DFT-HSE06 gives ordered GeHf0.5Zr0.5O3 [No. 6] (1/1 SL) a mean separation ⟨d⟩ between hafnium and its 6 closest neighbors of 2.098 Å and a mean separation ⟨d⟩ between zirconium and its 6 closest neighbors of 2.118 Å.